{"compound": "RuSe2", "space_group": "Pa-3", "method": "SCAN", "unit cell volume [Å³]": 210.5, "number of formula units Z": 4, "volume per atom [Å³]": 17.54}
{"compound": "Na1 Sb1 Se4 Zn1", "space_group": "I-4", "method": "r2SCAN+rVV10", "volume of the unit cell [Å³]": 394.2, "number of atoms in the cell": 14, "volume per atom [Å³]": 28.16}
{"compound": "Al1 B1 P2", "space_group": "Pmn2_1", "method": "DFT (r2SCAN)", "cell volume V (8 atoms) [Å³]": 125.7}
{"compound": "Ge1 O4 Sn1", "space_group": "Cmmm", "method": "DFT (LDA)", "volume of the conventional unit cell [Å³]": 124.5, "number of formula units Z": 2}
{"compound": "N2 Nb1 Zr1", "space_group": "P4/mmm", "method": "rVV10", "unit cell volume (4 atoms) [Å³]": 46.99, "volume per atom [Å³]": 11.75}
{"compound": "Ba7SrW8O32", "space_group": "I-4", "method": "B3LYP", "conventional cell volume (96 atoms) [Å³]": 1656}
{"compound": "In2 S2 Sc1 Te2", "space_group": "Cm", "method": "PET-OMat-S (machine-learned potential)", "volume of the unit cell (Z = 2) [Å³]": 396.4}
{"compound": "pyrite-type PtP2", "space_group": "Pa-3", "method": "PET-OMat-S (machine-learned potential)", "unit-cell volume (Z = 4) [Å³]": 189.8}